| Crystal | Symmetry | measured | Functional | Result |
|---|---|---|---|---|
| tetragonal AgGaSiSe4 | I-4 | AgGaSiSe4 (orthorhombic): density = 5.003 g/cm³ (180 K, calculated from X-ray cell) | r²SCAN | mass per unit volume 4.98 g/cm^3; energy relative to competing phases 2 meV/atom; E_coh per atom 3.46 eV/atom |
| Rb2HfO3 | C2/m | - | r²SCAN | mass per unit volume 6.55 g/cm^3; energy relative to competing phases 105 meV/atom; E_coh per atom 5.32 eV/atom |
| monoclinic LuPaIr2 | P21/c | - | GGA-PBEsol | mass per unit volume 16.47 g/cm^3; electronic density of states at the Fermi level N(E_F) 0.79 per eV per atom |
| Na3BAs2 | Ibam | - | r²SCAN | mass per unit volume 2.48 g/cm^3; energy relative to competing phases 193 meV/atom; E_coh per atom 2.81 eV/atom |
| monoclinic Zn4N2IBr | P21 | - | GGA-PBE | mass per unit volume 5.23 g/cm^3; E_coh per atom 2.51 eV/atom |
| rhombohedral Ge3As2Te2 | R-3m | - | r²SCAN+rVV10 | mass per unit volume 5.71 g/cm^3; energy relative to competing phases 141 meV/atom; E_coh per atom 3.25 eV/atom; electronic density of states at the Fermi level N(E_F) 0.20 per eV per atom |
| monoclinic LaTiOsO6 | P2/c | - | r²SCAN | mass per unit volume 6.52 g/cm^3; energy relative to competing phases -3 meV/atom; E_coh per atom 6.40 eV/atom |
| rhombohedral BiUO4 | R-3m | - | r²SCAN+rVV10 | mass per unit volume 10.48 g/cm^3; energy relative to competing phases -35 meV/atom; E_coh per atom 5.99 eV/atom |
| orthorhombic CaTa2O4 | Pmc21 | - | r²SCAN | mass per unit volume 8.82 g/cm^3; energy relative to competing phases 63 meV/atom; E_coh per atom 7.07 eV/atom |
| monoclinic K2BiGaF6 | P2/m | - | r²SCAN | mass per unit volume 4.19 g/cm^3; E_coh per atom 3.88 eV/atom |
| rhombohedral BiInSe | R-3m | - | r²SCAN | mass per unit volume 6.50 g/cm^3; E_coh per atom 2.82 eV/atom; electronic density of states at the Fermi level N(E_F) 0.06 per eV per atom |
| monoclinic SbPO2F4 | C2 | - | r²SCAN+D4 | mass per unit volume 3.61 g/cm^3; energy relative to competing phases -13 meV/atom |
| hexagonal ScRhB | P-62m | - | r²SCAN | mass per unit volume 6.82 g/cm^3; energy relative to competing phases 107 meV/atom; E_coh per atom 6.06 eV/atom; electronic density of states at the Fermi level N(E_F) 0.31 per eV per atom |
| tetragonal Zr2Ga6H | I4/mmm | - | r²SCAN | mass per unit volume 7.08 g/cm^3; E_coh per atom 3.70 eV/atom; electronic density of states at the Fermi level N(E_F) 0.279 per eV per atom |
| cubic AlCr5S8 | F-43m | - | r²SCAN | mass per unit volume 3.55 g/cm^3; energy relative to competing phases -25 meV/atom; E_coh per atom 4.27 eV/atom |
| tetragonal NiFeN | P4/mmm | - | r²SCAN | mass per unit volume 7.31 g/cm^3; energy relative to competing phases 96 meV/atom; E_coh per atom 4.73 eV/atom; electronic density of states at the Fermi level N(E_F) 0.58 per eV per atom |